With DFT (r2SCAN), we obtain for intermetallic Fe5Rh (P4/mmm) a convex hull distance ΔE_hull of 0.0 meV atom⁻¹, an atomization energy per atom of 4.91 eV/atom, a density of states at the Fermi energy of 0.47 per eV per atom, a γ_bare of 6.60 mJ/(mol K²) and a crystal density of 8.60 g/cm³.
Calculations on Na3MnSc2S6 (C2/m) with DFT (r2SCAN) yield a convex hull distance ΔE_hull of 31 meV atom⁻¹, an atomization energy per atom of 4.38 eV/atom, a density of states at the Fermi energy of 0.04 per eV per atom, a γ_bare of 1.1 mJ/(mol K²) and a crystal density of 2.87 g/cm³.
Calculations on LiPb2PtO6 (P21/c) with DFT (r2SCAN) yield a convex hull distance ΔE_hull of 14 meV atom⁻¹, an atomization energy per atom of 4.11 eV/atom, a density of states at the Fermi energy of 0.23 per eV per atom, a γ_bare of 5.4 mJ/(mol K²), a crystal density of 9.73 g/cm³ and a ΔE_f with SOC of -1.067 eV/atom.
With DFT (r2SCAN), we obtain for Bi2CuRhO6 (P21/c) a convex hull distance ΔE_hull of 85 meV atom⁻¹, an atomization energy per atom of 4.11 eV/atom, a density of states at the Fermi energy of 0.31 per eV per atom, a γ_bare of 7.2 mJ/(mol K²), a crystal density of 9.07 g/cm³ and a ΔE_f with SOC of -0.927 eV/atom.
Calculations on LaCo6Si6 (P6/mmm) with DFT (r2SCAN) yield a convex hull distance ΔE_hull of 259 meV atom⁻¹, an atomization energy per atom of 4.93 eV/atom, a density of states at the Fermi energy of 0.34 per eV per atom, a γ_bare of 10.3 mJ/(mol K²) and a crystal density of 6.71 g/cm³.
With DFT (r2SCAN), we obtain for intermetallic Ba2Ag5In4 (Fmmm) a convex hull distance ΔE_hull of 68 meV atom⁻¹, an atomization energy per atom of 2.84 eV/atom, a density of states at the Fermi energy of 0.42 per eV per atom, a γ_bare of 10.9 mJ/(mol K²) and a crystal density of 7.28 g/cm³.
With DFT (r2SCAN), we obtain for Ba2NiO4 (barium nickel oxide) (I4/mmm) a convex hull distance ΔE_hull of 100 meV atom⁻¹, an atomization energy per atom of 4.96 eV/atom, a density of states at the Fermi energy of 0.65 per eV per atom, a γ_bare of 10.71 mJ/(mol K²) and a crystal density of 6.48 g/cm³.
With DFT (r2SCAN), we obtain for Pt3AlSi5 (platinum aluminum silicide) (C2/c) a convex hull distance ΔE_hull of 0.0 meV atom⁻¹, an atomization energy per atom of 5.47 eV/atom, a density of states at the Fermi energy of 0.15 per eV per atom, a γ_bare of 3.24 mJ/(mol K²), a crystal density of 8.70 g/cm³ and a ΔE_f with SOC of -0.584 eV/atom.